DFT results

We ran r2SCAN+rVV10 on ordered Ta0.5Nb0.5GeAs3 in R-3m and found that its atomic volume is 22.0 Å^3/atom.

When FeGa6Ge6Tb4 in Im-3m is calculated with r2SCAN meta-GGA (remark: without LO-TO splitting), the maximum zone-center phonon frequency (no LO-TO splitting) is 200 cm⁻¹.

We ran r2SCAN + SOC on electrons as charge carriers in cubic struvite analogue CsMgAsO4·6H2O and found that its maximum S²σ/τ at 300 K is 3.0 ×10¹⁰ W/(m K² s), its maximum S²σ/τ at 600 K is 8.2 ×10¹⁰ W/(m K² s) and its maximum S²σ/τ at 900 K is 15 ×10¹⁰ W/(m K² s).

When Co3RuTa2 in R-3m is calculated with DFT (PBEsol), the formation energy per atom is -0.21 eV atom⁻¹.

We ran r2SCAN meta-GGA on AgSe2Y (001) in P-42_1m (thickness t = 4.3 Å) and found that its surface IP is 6.10 eV.

When Pd3Ag3Au2 in Pmmm is calculated with r2SCAN meta-GGA, the bulk modulus B is 143 GPa.

When a two-dimensional structure of BrHIY in P6_3mc (1-layer) is calculated with rVV10 (remark: doubtful), the surface IP is 6.15 eV.

We ran r2SCAN meta-GGA on MgNiScZn in F-43m (remark: metallic, and in good metals electrons carry most of the heat) and found that its electronic thermal conductivity from the Wiedemann–Franz law at 300 K is 49 W m-1 K-1, its B/G is 1.98, its longitudinal wave velocity is 5.47 km/s, its S-wave velocity VS is 3.00 km/s, its average acoustic velocity is 3.35 km/s, its Debye temp. is 395 K and its minimum lattice thermal conductivity is 1.0 W m-1 K-1.

When AlGaLiNO2 in Cmc2_1 is calculated with HSE06 hybrid DFT, the net magnetization is 0.00 μB/atom.

When electrons in Ba2ZnGe2OS6 in P-421m is calculated with HSE06 + SOC, the maximum S²σ/τ at 300 K is 2.4 ×10¹⁰ W/(m K² s), the maximum S²σ/τ at 600 K is 9.2 ×10¹⁰ W/(m K² s) and the maximum S²σ/τ at 900 K is 17 ×10¹⁰ W/(m K² s).

When O4SnW in Cmmm is calculated with r2SCAN meta-GGA, the ΔE_hull is 181 meV atom⁻¹, the E_coh is 5.61 eV atom⁻¹, the mass density is 8.63 g cm⁻³ and the E_form (SOC) is -1.832 eV atom⁻¹. As measured, O4SnW (phase not stated) has a formation enthalpy of -1163 kJ/mol (298 K).

When InOCl on Sb2Te3 is calculated with r2SCAN+rVV10 with HSE06 band edges, the conduction band offset ΔEc (positive if lower in Sb2Te3) is 0.0607 eV.

When CdCl2O8 in P-3 is calculated with optB86b-vdW, the net magnetization is 0.00 μB/atom.

We ran r2SCAN+D3(BJ)-ATM on Ag2I4Te in I4/m and found that its lowest ω_opt(Γ) (< 0 if imaginary) is 33.48 cm⁻¹, its average electronic part of the relative permittivity is 6.341 and its direction-averaged n(0) is 2.518.

When ordered LiSrAs0.5P0.5 in Pmc2_1 is calculated with DFT (PBEsol) (remark: doubtful), the static dielectric constant is 19.2.

When GeRu5 in P-3m1 (using the Fe5Ge cell parameters) is calculated with HSE06 hybrid DFT, the lowest ω_opt(Γ) (< 0 if imaginary) is -135.8 cm⁻¹.

We ran SCAN on wurtzite InSb (-1.2% strain applied along the [0001] axis) and found that its energy relative to the unstrained structure is 1.715 meV atom⁻¹ and its uniaxial stress (tension positive) is -1.076 GPa.

We ran Boltzmann equation in r2SCAN+rVV10 on wurtzite AlP (temperature: 300) and found that its isotropically averaged lattice contribution to the thermal conductivity at 300 K (vdW-corrected r2SCAN) is 94.7 W m-1 K-1, its lowest directional κL at 300 K (r2SCAN, phonon BTE) is 90.03 W m-1 K-1, its ratio of κL in the most conductive direction to that in the least conductive at 300 K (Boltzmann transport, r²SCAN) is 1.08, its mean phonon Γ/ω at 300 K (r2SCAN BTE) is 0.30 % and its off-diagonal share of the lattice thermal conductivity at 300 K from r2SCAN Boltzmann transport is 0.00 %. In experiments on AlP (sphalerite, F-43m), the thermal conductivity is 92 W/(m K) (300 K).

When a rhombohedral MgTiO3 (10-14)/cubic ZnTe (110) junction is calculated with r2SCAN+rVV10 with HSE06 band edges, the valence band offset ΔEv (positive if lower in ZnTe) is -3.62 eV and the conduction band offset ΔEc (positive if lower in ZnTe) is -0.392 eV.

When Al2InLaPt2 in P-3m1 is calculated with SevenNet-l3i5 (machine-learned potential), the bulk modulus B is 100 GPa.

We ran r2SCAN+rVV10 on amorphous Ge42As24Se34 (remark: a learned potential made the glass; its conductivities tend to be high) and found that its Cahill-Pohl minimum thermal conductivity at 300 K is 0.40 W m-1 K-1, its Cahill minimum lattice thermal conductivity κ_min at high temperature is 0.42 W m-1 K-1, its longitudinal wave velocity is 3.08 km/s and its shear wave velocity is 1.71 km/s.

When the (100) surface of NiIn2 in Fddd (7.9 Å film) is calculated with HSE06 hybrid DFT, the theoretical VBM–CBM gap is 0.00 eV.

We ran PBEsol+DMFT on LaNRhSi in P4/nmm and found that its largest long-lived d-shell local moment in the paramagnetic state is 0.047 μ_B, its maximum equal-time d-shell moment is 1.161 μ_B and its quasiparticle mass enhancement is 1.022.

When Gd4O9Sr3 in R3 (calculated at 300 K) is calculated with r2SCAN meta-GGA, the ω at 50% κph accumulation is 48 cm⁻¹ and the ω at 90% κph accumulation is 135 cm⁻¹.